First-principles data

crystal, symmetry, method, unit-cell volume [Å³], number of formula units Z
Rb2CsIrO6, Fm-3m, SevenNet-0 (machine-learned potential), 842.9, 4